We ran r2SCAN+U on BaSr3Cu2Co2O12 (Cmm2) and found that its dNN(Co–O) is 1.81 Å, its dNN(Cu–O) is 1.90 Å, its dNN(Sr–O) is 2.64 Å and its dNN(Ba–O) is 2.71 Å. We ran r2SCAN+U on orthorhombic TbNi(SO4)(OH)3 (No. 62) and found that its dNN(H–O) is 0.97 Å, its dNN(S–O) is 1.47 Å, its dNN(Ni–O) is 2.02 Å and its dNN(Tb–O) is 2.29 Å. We ran r2SCAN on monoclinic SrAg3Ge2 (No. 12) and found that its shortest Ge–Ge distance is 2.41 Å, its dNN(Ag–Ge) is 2.61 Å and its dNN(Sr–Ge) is 3.28 Å. When La3Ni2Si7 (Cmmm) is calculated with r2SCAN, the dNN(Ni–Si) is 2.30 Å and the dNN(La–Si) is 2.97 Å.